| Compound | Space group | Case | Functional | Result |
|---|---|---|---|---|
| CaIn2S4 | Cccm | In on Ca's site, in the growth that favours it most | r2SCAN with HSE06 band edges | formation energy with Fermi level in mid gap 1.15 eV |
| MgNiGa intermetallic | I4mm | - | HSE06 | bulk modulus 83 GPa |
| Sc4Pt3Al16 intermetallic | P4/mmm | (1 0 1) facet | r2SCAN | surface energy 1.49 J/m² |
| B-β cesium tin iodide(1 1 0) surface | - | top layer a half layer of Sn2I2, then I, from the bulk band edges | r2SCAN+rVV10 | surface electron affinity 3.87 eV |